Task: estimate the r2SCAN+rVV10 result for K3Sc3HfSe8 [R-3m].
Answer: volume 26.9 Å³ per atom

Q: What does DFT-r2SCAN give for Ba2Mg2As2O [C2/m]?
A: The highest polar longitudinal frequency is 603 cm-1.

Q: What does r2SCAN+U give for cerium(III) oxychloride [P4/nmm] (absolute temperature 300 K)?
A: The lattice thermal conductivity (a) is 6.7 W/(m K), the lattice thermal conductivity (b) is 6.7 W/(m K) and the lattice thermal conductivity (c) is 2.1 W/(m K).

Q: What does DFT-r2SCAN give for Na2LaYS4 [P2/m]?
A: The field gradient Vzz (La) is 5.37 ×10²¹ V/m², the field gradient's asymmetry (La) is 0.47, the quadrupole coupling size (La) is 26.7 MHz, the highest NQR line (La) is 5.60 MHz, the field gradient Vzz (Y) is 2.00 ×10²¹ V/m² and the field gradient's asymmetry (Y) is 0.13.

Task: estimate the DFT-r2SCAN result for Mg2ZrTa3N6 [C2/m].
Answer: unscreened plasma energy of free electrons 4.10 eV, least unscreened plasma energy over polarisations 2.90 eV, lowest plasmon 22.43 eV, plasmonic quality −ε1/ε2 at 633 nm 0.27 and sunlight absorbed by an opaque piece 46 %

Task: estimate the r2SCAN + SOC result for CrMoSe2S2 [P-6m2].
Answer: orbital moments (spins along c, Se) 0.003 μB and orbital moments (spins along [210], Se) 0.004 μB

Q: What does DFT-r2SCAN give for Co2UN2 [Cmcm]?
A: The volume is 12.5 Å³ per atom.

Task: estimate the r2SCAN+rVV10 result for Ba5LaS6 [C2/m].
Answer: field gradient Vzz (La) 0.34 ×10²¹ V/m², field gradient's asymmetry (La) 0.78, quadrupole coupling size (La) 1.68 MHz and highest NQR line (La) 0.336 MHz

Q: What does WC give for RbVOBr3Cl [P1] (remark: doubtful: it includes the strain energy of another functional's geometry)?
A: The energy of mixing from RbVOBr4 and RbVOCl4 in the C2 structure is -0.566 meV/atom.

Task: estimate the DFT-r2SCAN result for a (012)-oriented ordered TiGe0.5Si1.5 surface [Pmmn].
Answer: work function 4.86 eV

Q: What does r2SCAN + SOC give for CB electrons in NaCl-type caesium iodide?
A: The Seebeck coefficient at 600 K (doping 1e+18 per cm³) is -477 μV/K, the Seebeck coefficient at 600 K (doping 1e+19 per cm³) is -287 μV/K, the Seebeck coefficient at 600 K (doping 1e+20 per cm³) is -155 μV/K and the Seebeck coefficient at 600 K (doping 1e+21 per cm³) is -78 μV/K.

Q: What does r2SCAN+rVV10 with HSE06 band edges give for the Te vacancy (V_Te) in Bi2WO4(TeO3)2 [C2/c] (remark: further charges may be stable)?
A: The unpaired electrons (charge +2) is 0.00, the unpaired electrons (charge +1) is 1, the unpaired electrons (charge 0) is 2 and the unpaired electrons (charge -4) is 0.00.

Task: estimate the r2SCAN+rVV10 result for NaSnSbTe3 [P3m1].
Answer: electrons per atom (filled shells, Te 5s) 1.8, band centre from the valence band top (filled shells, Te 5s) -11.12 eV, electrons per atom (filled shells, Te 5p) 4.5 and band centre from the valence band top (filled shells, Te 5p) -2.52 eV

Task: estimate the DFT-PBEsol result for ordered BeHg2Se2.5Te0.5 [P3m1].
Answer: energy of formation -0.23 eV per atom

Q: What does DFT-PBEsol give for ordered In0.2Al0.8P0.8As0.2 [Imm2]?
A: The volume is 21.8 Å³ per atom.

Task: estimate the r2SCAN with HSE06 band edges result for the Sc vacancy (V_Sc) in xenotime-type scandium(III) phosphate (Δμ at the growth limit of lowest defect ΔHf).
Answer: formation energy with Fermi level in mid gap 1.41 eV

Task: estimate the DFT-r2SCAN result for AgZrO3 [P21].
Answer: density 6.51 g/cm³, energy above competing phases 30 meV/atom and cohesive energy 5.69 eV/atom

Task: estimate the DFT-HSE06 result for SrBiO2(NO3) [Cm].
Answer: theoretical least direct gap 3.52 eV, theoretical band gap with spin-orbit coupling 3.27 eV and theoretical least direct gap with spin-orbit coupling 3.51 eV

Q: What does DFT-r2SCAN give for GeO2 [Ama2] (at 600 K)?
A: The median speed (heat carriers) is 2.5 km/s.

Q: What does r2SCAN+rVV10 give for Ni3Te2 [C2/m]?
A: The field gradient Vzz (Te) is -4.60 ×10²¹ V/m² and the field gradient's asymmetry (Te) is 0.17.

Q: What does r2SCAN+rVV10 give for C16H14Cl2CuN4S2 [P21/c]?
A: The effective density of valence states at 300 K is 2.6e+20 per cm³, the distance to the next valence band of its spin is 0.00 eV and the distance to the valence top of the other spin is 0.47 eV.

Task: estimate the DFT-r2SCAN result for WNi2Ir2 [C2/m].
Answer: site moments (Ni) 0.27 μB and site moments (Ir) 0.11 μB

Q: What does DFT-r2SCAN give for Sr2Pt3O8 [C2/m]?
A: The electron density of states mass is 4.1 m_e, the effective density of conduction states at 300 K is 2.1e+20 per cm³, the distance to the next conduction band is 0.34 eV, the hole mass is 3.5 m_e, the hole density of states mass is 5.0 m_e and the effective density of valence states at 300 K is 2.8e+20 per cm³.

Q: What does DFT-r2SCAN give for Ca8In2Ge [C2/m]?
A: The elastic constant (C44) is 27.1 GPa, the elastic constant (C55) is 13.2 GPa, the elastic constant (C66) is 24.7 GPa, the elastic constant (C15) is -8.9 GPa, the elastic constant (C25) is 2.3 GPa and the elastic constant (C35) is 0.2 GPa.